Simulation summary

When hexagonal Ca3Ir(CN)3 (space group No. 176) is calculated with DFT (r2SCAN), the per-atom electron population of the occupied Ir(5d) states is 7.8, the normalized first moment of the occupied Ir 5d projected density of states about the VBM is -3.57 eV, the per-atom electron population of the occupied C(2p) states is 2.9, the normalized first moment of the occupied C 2p projected density of states about the VBM is -6.03 eV, the per-atom electron population of the occupied N(2p) states is 4.0 and the normalized first moment of the occupied N 2p projected density of states about the VBM is -5.19 eV.